DFT results

1. SrZr(AsO4)2 (space group C2/m): DFT-HSE06 calculated band gap 5.41 eV